DFT results

Q: What does GGA-PBEsol give for AgSn4 (space group Ccce)?
A: The volume of the conventional unit cell is 499.1 Å³, the number of atoms in the cell is 20 and the volume per atom is 24.95 Å³.

Q: What does r2SCAN+rVV10 give for RaAsH (space group R3m)?
A: The volume of the conventional unit cell (hexagonal axes, Z = 3) is 254.2 Å³.

Task: estimate the GGA-PBEsol result for Sr2Au2Zn3Si3 (space group C2).
Answer: volume of the conventional unit cell 389.0 Å³ and number of atoms in the cell 20

Q: What does r²SCAN give for Au₄ZrMg₅ (space group P4/mmm)?
A: The volume of the conventional unit cell is 185.2 Å³ and the number of formula units Z is 1.

Q: What does r2SCAN+rVV10 give for C₁₂H₁₈FeO₆Sn (space group P-1)?
A: The volume of the conventional unit cell is 778.2 Å³ and the number of formula units Z is 2.

Q: What does rVV10 give for Hf2Ta2TeSe (space group Imma)?
A: The volume of the conventional unit cell is 545.8 Å³ and the number of atoms in the cell is 24.

Task: estimate the r²SCAN result for CoRuZnSn (space group F-43m).
Answer: volume of the conventional unit cell (16 atoms) 228.8 Å³

Q: What does r2SCAN+rVV10 give for CoTeSe₂ (space group P2₁/m)?
A: The volume of the conventional unit cell is 181.8 Å³ and the number of formula units Z is 2.

Task: estimate the r²SCAN result for Cu₄SrSb₂ (space group R-3m).
Answer: volume of the conventional unit cell (hexagonal axes) 407.8 Å³ and number of atoms in the cell 21

Task: estimate the r²SCAN result for In₅P₄Sb (space group I-4m2).
Answer: volume of the conventional unit cell 549.5 Å³ and number of atoms in the cell 20

Task: estimate the r²SCAN result for Co₂BaGe₂O₇ (space group Cmcm).
Answer: volume of the conventional unit cell (Z = 4) 727.7 Å³

Task: estimate the LDA result for vulcanite (CuTe) (space group Pmmn).
Answer: volume of the conventional unit cell (4 atoms) 84.68 Å³ and volume per atom 21.17 Å³

Q: What does HISS give for Ga₂ZnCo₃ (space group P4/mmm)?
A: The volume of the conventional unit cell is 67.38 Å³, the number of formula units Z is 1 and the volume per atom is 11.23 Å³.

Task: estimate the r2SCAN+rVV10 result for AgLuRbTe₄ (space group P4/nmm).
Answer: volume of the conventional unit cell (Z = 2) 425.9 Å³

Q: What does r²SCAN give for SrAsH (space group R3m)?
A: The volume of the conventional unit cell (hexagonal axes) is 201.7 Å³ and the number of atoms in the cell is 9.

Task: estimate the r²SCAN result for GaAlP₂ (space group P-4m2).
Answer: volume of the conventional unit cell 81.59 Å³, number of formula units Z 1 and volume per atom 20.40 Å³

Task: estimate the HSE06+D3 result for zinc-blende InP.
Answer: volume of the conventional unit cell (8 atoms) 198.2 Å³ and volume per atom 24.78 Å³

Task: estimate the r²SCAN result for ZrO₂ (space group C2/m).
Answer: volume of the conventional unit cell (Z = 12) 562.0 Å³ and volume per atom 15.61 Å³

Q: What does r²SCAN give for GaSr₃O (space group Pm-3m)?
A: The volume of the conventional unit cell (Z = 1) is 134.3 Å³.

Q: What does r²SCAN give for PtZnO₂ (space group P4₂/mmc)?
A: The volume of the conventional unit cell is 99.20 Å³ and the number of atoms in the cell is 8.

Task: estimate the r²SCAN result for zircon-type BNbO₄.
Answer: volume of the conventional unit cell (24 atoms) 213.2 Å³

Task: estimate the LDA result for Te₈S (space group C2).
Answer: volume of the conventional unit cell 549.3 Å³ and number of formula units Z 2

Q: What does PET-MAD-S 1.6 (machine-learned potential) give for AuScGe (space group F-43m)?
A: The volume of the conventional unit cell is 243.4 Å³ and the number of formula units Z is 4.

Q: What does r2SCAN+rVV10 give for Ca₂SrSiCl₂ (space group Immm)?
A: The volume of the conventional unit cell (Z = 2) is 330.4 Å³.